Computed values

crystal & symmetry & theory & result \\
\hline
In5AlAs4Sb2 & Pmm2 & DFT-r2SCAN & unit-cell volume 355.4 Å³; number of formula units Z 1 \\
TaMn3C & Pm-3m & DFT-r2SCAN & cell volume V 57.05 Å³; number of atoms in the cell 5 \\
Zr4Te5S3 & Cm & r2SCAN+D3(BJ) & cell volume 680.7 Å³; number of atoms in the cell 24 \\
CaGa2 & P63/mmc & r2SCAN+SOC & conventional cell volume 125.9 Å³; number of atoms in the cell 6 \\
Y3Fe2Ru4 & P-1 & r2SCAN+rVV10 & volume of the conventional unit cell (Z = 2) 309.8 Å³ \\
TlPb3Cl9 & Pm-3m & r2SCAN+rVV10 & cell volume (13 atoms) 330.8 Å³ \\
Cs2HfBrI5 & I4mm & DFT-PBEsol & conventional cell volume 747.4 Å³; number of formula units Z 2 \\
barite-type strontium sulphate & - & PBE0 & unit cell volume (24 atoms) 312.5 Å³ \\